DFT results

compound & symmetry & case & theory & result \\
\hline
Sc2InAlN4 & R3m & +0.75% (0001) biaxial strain & r2SCAN meta-GGA & E_strain 1.774 meV atom⁻¹; average in-plane normal stress (+ tensile, − compressive) 3.740 GPa \\
Fr2LuAgBr6 & Fm-3m & uniaxial strain ε = +1.5% along [110] & PET-MAD-S 1.6 (machine-learned potential) & E_strain 0.605 meV atom⁻¹; axial stress under uniaxial loading (tensile positive) 0.361 GPa \\